Calculated properties

Compound & Space group & Functional & Result \\
\hline
NiTe₅ & P2/m & DFT (r2SCAN) & volume of the conventional unit cell 173.3 Å³; number of formula units Z 1 \\
Mg₂Ge₃O₈ & C2/m & hybrid DFT (HSE06) & volume of the conventional unit cell 268.3 Å³; number of atoms in the cell 26 \\
LuBiO₂S & P3m1 & DFT-PBEsol & volume of the conventional unit cell 83.10 Å³; number of atoms in the cell 5 \\
BeCd3Se4 & I-42m & DFT (r2SCAN) & volume of the conventional unit cell 405.6 Å³; number of atoms in the cell 16 \\
CaSe & R-3m & rev-vdW-DF2 & volume of the conventional unit cell (hexagonal axes, 12 atoms) 449.9 Å³; volume per atom 37.50 Å³ \\
Rh₂NbGa & I4/mmm & DFT (r2SCAN) & volume of the conventional unit cell 117.8 Å³; number of formula units Z 2; volume per atom 14.72 Å³ \\
ordered HgS₀.₇₅Se₀.₂₅ & Pmn2₁ & PET-MAD-S 1.6 (machine-learned potential) & volume of the conventional unit cell (16 atoms) 432.4 Å³; volume per atom 27.02 Å³ \\
Mg₂Ni₂Ta₂O₉ & P-3c1 & r2SCAN+U+rVV10 & volume of the conventional unit cell 317.4 Å³; number of formula units Z 2 \\